1. samarium oxychloride in P4/nmm, No. 129: DD-r2SCANH (remark: 4f levels left out) difference between the lowest direct and fundamental band gaps (E_dir − Eg) in DD-r2SCANH 0.00 eV
2. melt-quenched amorphous Ge9As31Te60 (at.%): r2SCAN+rVV10 (remark: a learned potential made the glass) density 5.394 g/cc, tensile modulus 21.012 GPa, average coordination number Z 2.543, bond length averaged over all bonds 2.650 Å, ΔE_form 0.099 eV/atom
3. amorphous Si49Al34Ca17 oxide: r2SCAN+rVV10 (remark: a learned potential made the glass) density 2.63 g/cc
4. tetragonal SnO (001) deposited on rhombohedral CaGa2As2 (10-14): r2SCAN+rVV10 ideal work of separation 0.51 J/m2, d_min (film–substrate) 2.87 Å, interfacial dipole shift 0.13 eV
5. CsPbI2Br in Pnma: HSEsol enthalpy of formation -1.21 eV/atom
6. Al2Te2S in Cc, No. 9: r2SCAN+rVV10 enthalpy of formation -0.74 eV/atom
7. chalcopyrite copper gallium disulfide: rev-vdW-DF2 C33 109 GPa, C44 48.7 GPa, C66 49.0 GPa
8. CrAcO4Cl in C2/m, No. 12: DFT-r2SCAN enthalpy of formation -2.60 eV/atom
9. Al12FeMn in Amm2, No. 38: DFT-r2SCAN free-carrier plasma frequency 2.70 eV, rms electron group velocity at EF 4.06 ×10⁵ m/s, figure of merit ρ0λ 30.4 ×10⁻¹⁶ Ω m², lowest plasma frequency ωp 1.83 eV, highest plasma frequency ωp in any direction 3.44 eV, ρλ product along the best axis 19.9 ×10⁻¹⁶ Ω m²
10. CrSr3Se5 in P6_3/mcm, No. 193: DFT-r2SCAN site magnetic moment (max.) 2.88 μB, μ0M 0.00 T, abs((N_↑ − N_↓)/(N_↑ + N_↓)) at EF 0.00 %, energy advantage of parallel spin alignment over the best alternative arrangement -21 meV per magnetic atom
11. ZnPbSeTe in Cc, No. 9: DFT-r2SCAN (remark: doubtful: this method may have relaxed the cell to another structure than the given one; without LO-TO splitting) highest phonon wavenumber at q = 0 (without LO–TO splitting) 207 cm-1
12. Ga3CoPr8 in P6_3mc, No. 186: DFT-r2SCAN occupation n_5d per Pr atom 2.2, mean energy of the filled praseodymium 5d states measured from the Fermi level -1.51 eV, occupation n_3d per Co atom 7.8, mean energy of the filled cobalt 3d states measured from the Fermi level -1.95 eV, occupation n_4s per Ga atom 1.2, mean energy of the filled gallium 4s states measured from the Fermi level -6.05 eV
13. Mg2Ag5Ga in Pbam: DFT-r2SCAN average QTAIM charge of Mg 1.58 e, average QTAIM charge of Ag -0.61 e, average QTAIM charge of Ga -0.11 e
14. VCs2Br2Cl4 in I4/mmm, No. 139: r2SCAN+U+rVV10 V–Cl nearest-neighbor distance 2.31 Å, V–Br nearest-neighbor distance 2.51 Å, Cs–Cl nearest-neighbor distance 3.63 Å
15. InNiCa in C2/m, No. 12: DFT-r2SCAN width of the hyperbolic region 0.00 eV, absorptive part ε2 of the interband dielectric function averaged from 800 to 2500 nm 33
16. Ru3Ba4O10 in Cmce, No. 64: DFT-r2SCAN average vibrational frequency of the barium atoms 98 cm-1, average vibrational frequency of the ruthenium atoms 254 cm-1, average vibrational frequency of the oxygen atoms 379 cm-1
17. bcc Ta (111) deposited on hexagonal K3Sb (10-10): r2SCAN+rVV10 (remark: this method failed a lab check: work of separation) ideal work of separation 1.02 J/m2
18. CaFe2O4 in Cmcm: r2SCAN+U μ0M 0.00 T, energy advantage of parallel spin alignment over the best alternative arrangement -110 meV per magnetic atom
19. melt-quenched amorphous ZrO2-HfO2 (molar ratio 64:36): r2SCAN+rVV10 (remark: a learned potential made the glass; this method failed its lab check; its conductivities tend to be low) Allen–Feldman thermal conductivity κAF at T = 100 K 0.445 W m-1 K-1, Allen–Feldman thermal conductivity κAF at T = 150 K 0.638 W m-1 K-1, Allen–Feldman thermal conductivity κAF at T = 200 K 0.779 W m-1 K-1, Allen–Feldman thermal conductivity κAF at T = 250 K 0.878 W m-1 K-1, Allen–Feldman thermal conductivity κAF at T = 400 K 1.04 W m-1 K-1, Allen–Feldman thermal conductivity κAF at T = 500 K 1.08 W m-1 K-1
20. Na2U3S8 in C2/m: r2SCAN+rVV10 V/N 27.1 Å^3/atom
21. MgAg2GeSe4 in I-4, No. 82: r2SCAN+rVV10 and r2SCAN maximum longitudinal piezoelectric coefficient e33* 0.39 C/m2, abs(dh) 0.0 pC/N
22. InTi4C2As in P-6m2, No. 187: DFT-r2SCAN colour parameter L* 75, a* value 1, CIELAB b* 4, C* value in CIELAB color space 4
23. Zn4SnSe5 in Imm2, No. 44: DFT-r2SCAN lowest optical phonon frequency at Γ (imaginary shown as negative) 22.47 cm-1, average electronic part of the relative permittivity 7.400, direction-averaged n(0) 2.720
24. niobia in C2/m, No. 12, uniaxial [001] strain of +3%: r2SCAN+D3(BJ) E_strained − E_unstrained 0.434 meV/atom, applied uniaxial stress (σ > 0 for tension) 0.271 GPa
25. CsTiSbO4 in P21/m: r2SCAN+rVV10 electron effective mass m* 1.90 m_0
26. C12H11NO3S2 in P2_1, No. 4: r2SCAN+rVV10 stiffness coefficient c44 3.7 GPa, stiffness coefficient c55 3.8 GPa, stiffness coefficient c66 8.0 GPa, stiffness coefficient c15 0.3 GPa, stiffness coefficient c25 0.9 GPa, stiffness coefficient c35 -1.5 GPa
27. ScZrRuCo in P4mm: DFT-PBEsol lowest optical phonon frequency at Γ (imaginary shown as negative) 119.7 cm-1
28. wurtzite cadmium telluride, Li dopant on a Cd site, in the growth limit that most favours this defect: r2SCAN+rVV10 with HSE06 band edges defect formation energy at mid-gap 0.16 eV
29. Ru2CrSn in Fm-3m: DFT-r2SCAN colour parameter L* 81, a* value 0.00, CIELAB b* 1, C* value in CIELAB color space 1
30. PbAgBrCl2 in P2_1/m, No. 11: r2SCAN+rVV10 unsigned quadrupole coupling constant (QCC) of Br 98.1 MHz, maximum bromine nuclear quadrupole resonance (NQR) frequency 50.0 MHz
31. Ga2Au2ScCa in P-3m1, No. 164: DFT-r2SCAN absorptive part ε2 of the interband dielectric function averaged from 800 to 2500 nm 15
32. sodium trichloromercurate in Pnma, No. 62: r2SCAN+rVV10 V/N 25.9 Å^3/atom